DFT results

When a nanosheet of GeSSe [P3m1] (3-layer) is calculated with PBE+D3, the cleavage energy is 0.33 J/m2.
When a nanosheet of Hf₂ZrSe₃Te₃ [Cm] (2-layer) is calculated with PBE+D3(BJ), the cleavage energy is 0.49 J/m2.
When a sheet of α-SnO [P4/nmm] (1 layer) is calculated with rev-vdW-DF2, the cleavage energy is 0.41 J/m2.
We ran DFT-LDA on a nanosheet of Bi₂Te₃ [R-3m] (2-layer) and found that its cleavage energy is 0.39 J/m2.
We ran PBE+D3(BJ) on a nanosheet of MoSeTe [P2₁/m] (layer number N = 1) and found that its cleavage energy is 0.26 J/m2.
We ran PBE+D3(BJ) on a nanosheet of beta-GaS [P6₃/mmc] (4-layer) and found that its cleavage energy is 0.29 J/m2.
When a nanosheet of ZrSe₃ [P2₁/m] (layer number N = 1) is calculated with PBE+D3(BJ), the cleavage energy is 0.44 J/m2.
We ran DFT-LDA on a sheet of CdCl2-type NiCl2 [R-3m] (2 layers) and found that its cleavage energy is 0.15 J/m2.
When a sheet of BiSbS3 [Cm] (2 layers) is calculated with r2SCAN+D3(BJ), the cleavage energy is 0.27 J/m2.
When a nanosheet of SnF₄ [I4/mmm] (2-layer) is calculated with DFT-LDA, the cleavage energy is 0.52 J/m2.
We ran MACE-MPA-0+D3(BJ) (machine-learned potential) on a nanosheet of WS₂ [P6₃/mmc] (2-layer) and found that its cleavage energy is 0.49 J/m2.
When a nanosheet of ordered Sb₂S₀.₅Se₀.₅Te₂ [C2/m] (layer number N = 1) is calculated with PET-OMat-S+D3(BJ) (machine-learned potential), the cleavage energy is 0.37 J/m2.
When a nanosheet of BiScSe₂Te [R3m] (layer number N = 1) is calculated with PBE+D3(BJ), the cleavage energy is 0.47 J/m2.
We ran r2SCAN+D3(BJ)-ATM on a sheet of WSTe [R3m] (2 layers) and found that its cleavage energy is 0.49 J/m2.
When a nanosheet of ordered Mg₀.₅Cd₀.₅Cl₂ [C2/m] (layer number N = 1) is calculated with PBE+D3(BJ), the cleavage energy is 0.19 J/m2.
We ran PBE+D3(BJ) on a sheet of WSeS [C2/m] (3 layers) and found that its cleavage energy is 0.58 J/m2.
We ran PBE+D3 on a nanosheet of ordered SnSe₀.₇₅S₁.₂₅ [Cm] (2-layer) and found that its cleavage energy is 0.38 J/m2.
We ran rVV10 on a nanosheet of AgCdSb₃ [I4mm] (layer number N = 1) and found that its cleavage energy is 0.54 J/m2.
We ran PBE+D3(BJ) on a sheet of Hf3SSe2Te3 [Cm] (2 layers) and found that its cleavage energy is 0.47 J/m2.
When a nanosheet of ordered In₀.₅Ga₀.₅Se [R3m] (3-layer) is calculated with PBE+D3(BJ), the cleavage energy is 0.33 J/m2.
When a sheet of HfSSe [Cm] (2 layers) is calculated with PBE+D3(BJ), the cleavage energy is 0.42 J/m2.
We ran DFT-LDA on a nanosheet of CdCl2-type CoCl₂ (layer number N = 1) and found that its cleavage energy is 0.23 J/m2.
When a nanosheet of NbSe₂ [P6₃/mmc] (4-layer) is calculated with DFT-LDA, the cleavage energy is 0.37 J/m2.
We ran MACE-MPA-0+D3(BJ) (machine-learned potential) on a nanosheet of ordered Si₁.₅Ge₀.₅CO₂ [C2] (layer number N = 1) and found that its cleavage energy is 0.46 J/m2.